Computed values

- AlY4S3 (space group No. 139): DFT-LDA unit cell volume 336.1 Å³, number of formula units Z 2
- Al3CoAg2Mo2 (space group No. 99): PET-OMat-S (machine-learned potential) unit cell volume 122.3 Å³, number of atoms in the cell 8
- ZrSi (space group No. 225): SevenNet-l3i5 (machine-learned potential) unit cell volume 159.1 Å³, number of atoms in the cell 8
- LuHf2Ir3Co3In3 (space group Imm2): r²SCAN (remark: not the ground state) unit cell volume 397.1 Å³, number of atoms in the cell 24
- ordered SrTe0.5S0.5 (space group No. 123): MACE-MPA-0 (machine-learned potential) unit cell volume 132.7 Å³, number of atoms in the cell 4
- Li2BrCl (space group R-3m): PET-MAD-S 1.6+D3(BJ) (machine-learned potential) unit cell volume (hexagonal axes) 216.7 Å³, number of formula units Z 3
- InTaTi2 (space group No. 123): r²SCAN unit cell volume 73.05 Å³, number of atoms in the cell 4
- GdO(OH) (space group R3m): r²SCAN+rVV10 unit cell volume (hexagonal axes, 12 atoms) 159.0 Å³
- GaLu4Mg3 (space group No. 123): GGA-PBEsol unit cell volume (8 atoms) 189.0 Å³
- wurtzite AgBr (space group No. 186): GGA-PBE unit cell volume (4 atoms) 129.2 Å³, volume per atom 32.29 Å³
- SnCoHf2 (space group No. 11): r²SCAN unit cell volume (8 atoms) 155.4 Å³, volume per atom 19.43 Å³
- AgAuBr2 (space group No. 160): PET-MAD-S 1.6 (machine-learned potential) unit cell volume (hexagonal axes, 12 atoms) 359.1 Å³, volume per atom 29.92 Å³
- AlGaIn3Sb5 (space group No. 160): HSE12s+SOC unit cell volume (hexagonal axes) 977.2 Å³, number of atoms in the cell 30, volume per atom 32.57 Å³
- Ni8ReCr (space group No. 83): DFT-LDA unit cell volume 104.7 Å³, number of atoms in the cell 10, volume per atom 10.47 Å³
- BiSeBr (space group No. 156): PET-MAD-S 1.6+D3(BJ) (machine-learned potential) unit cell volume (3 atoms) 94.04 Å³, volume per atom 31.35 Å³
- SnCdGeAsP (space group No. 1): r²SCAN+rVV10 unit cell volume 257.4 Å³, number of formula units Z 2
- NbNiPt2 (space group Pmmn): N12 unit cell volume (Z = 2) 114.7 Å³
- BaAsF (space group No. 63): GGA-PBEsol unit cell volume 277.8 Å³, number of atoms in the cell 12
- NbHfRu4Si4 (space group No. 123): BLYP unit cell volume (10 atoms) 161.6 Å³, volume per atom 16.16 Å³
- rock-salt InN: r²SCAN unit cell volume 101.0 Å³, number of atoms in the cell 8, volume per atom 12.62 Å³
- TlBiI4 (space group Cmmm): GGA-PBEsol unit cell volume 552.4 Å³, number of formula units Z 2
- Tl (space group No. 194): r²SCAN+rVV10 unit cell volume (2 atoms) 58.06 Å³
- PaAsSe (space group No. 129): GGA-PBEsol unit cell volume 128.4 Å³, number of formula units Z 2
- HgCd3S4 (space group No. 38): Stillinger-Weber (force field) unit cell volume 398.6 Å³, number of formula units Z 2
- In4PAsSb2 (space group No. 115): HISS+SOC unit cell volume 241.9 Å³, number of formula units Z 1
- YbTaH7 (space group P21/m): r²SCAN unit cell volume (18 atoms) 161.8 Å³, volume per atom 8.990 Å³
- AlFe2Mn2WVSi (space group No. 115): r²SCAN unit cell volume 92.80 Å³, number of formula units Z 1
- CdBa2B6O12 (space group No. 148): GGA-PBE unit cell volume (hexagonal axes) 808.8 Å³, number of atoms in the cell 63
- Al2Ru (space group No. 139): AM05+SOC unit cell volume 81.91 Å³, number of atoms in the cell 6
- Hf2ZrTaN4 (space group Pmm2): PET-MAD-S 1.6 (machine-learned potential) unit cell volume 90.90 Å³, number of formula units Z 1, volume per atom 11.36 Å³
- NiCoRu2Sr4Si4 (space group No. 5): r²SCAN unit cell volume 582.0 Å³, number of formula units Z 2
- Ag2S (space group No. 224): r²SCAN+D3(BJ)-ATM unit cell volume (Z = 2) 154.7 Å³